## PdSr₈ in Fm3̄m
PBEsol, quasi-harmonic to first order, at constant pressure, with the electrons' part, if any results
heat capacity at constant pressure at 300 K by PBEsol: 231.3 J/(mol K)

## Ru₂SiTa in P4/mmm
PBEsol+DMFT results
electronic heat capacity coefficient γ: 6.416 mJ/(mol K²)